CHGNet 0.3.0 (machine-learned potential) predicts that cubic boron antimonide (space group No. 221) has a unit cell volume of 32.42 Å³, a number of formula units Z of 1 and a volume per atom of 16.21 Å³.
hybrid DFT (HSE06) gives cubic K₂ZrTaO₆ (space group No. 225) a unit cell volume of 543.7 Å³, a number of atoms in the cell of 40 and a volume per atom of 13.59 Å³.
PBE+D3(BJ) predicts that hexagonal MoSeTe (space group No. 186) has a unit cell volume of 130.1 Å³ and a number of formula units Z of 2.
DFT (r2SCAN) gives tetragonal TiAg₅Hg (space group No. 129) a unit cell volume (Z = 2) of 248.2 Å³.
r²SCAN+rVV10 gives hexagonal InB₂N₃ (space group No. 176) a unit cell volume of 131.5 Å³, a number of formula units Z of 2 and a volume per atom of 10.96 Å³.
DFT (r2SCAN) gives HfSiO4 (space group I41/amd) a unit cell volume of 258.7 Å³ and a number of formula units Z of 4.
SevenNet-0 (machine-learned potential) gives Li3Ga2AlSO5 (space group P1) a unit cell volume of 121.7 Å³ and a number of atoms in the cell of 12.
DFT (PBEsol) predicts that hexagonal SmGd (space group No. 194) has a unit cell volume (4 atoms) of 130.2 Å³ and a volume per atom of 32.54 Å³.
hybrid DFT (HSE06) gives rhombohedral GaAl₃P₃Bi (space group No. 160) a unit cell volume (hexagonal axes, 24 atoms) of 550.3 Å³ and a volume per atom of 22.93 Å³.
rMS-RPBEl predicts that TiIrCo2 (space group P4/mmm) has a unit cell volume of 49.06 Å³, a number of formula units Z of 1 and a volume per atom of 12.26 Å³.
DFT (LDA) predicts that cubic Hf₄GeC₃ (space group No. 221) has a unit cell volume of 110.0 Å³ and a number of formula units Z of 1.
DFT (r2SCAN) predicts that monoclinic Be₂Si₂As₃P (space group No. 5) has a unit cell volume of 293.9 Å³ and a number of formula units Z of 2.
LAK predicts that orthorhombic Cs₂YbBr₃Cl (space group No. 71) has a unit cell volume of 543.3 Å³ and a number of formula units Z of 2.
DFT (r2SCAN) predicts that hexagonal Li₂Ca₃AgPb₃ (space group No. 187) has a unit cell volume of 233.1 Å³, a number of atoms in the cell of 9 and a volume per atom of 25.90 Å³.
DFT (PBEsol) gives cubic Ba₂ScTiO₆ (space group No. 225) a unit cell volume of 535.6 Å³ and a number of atoms in the cell of 40.
DFT (LDA) gives In4SeS3 (space group Cm) a unit cell volume of 416.6 Å³, a number of formula units Z of 2 and a volume per atom of 26.04 Å³.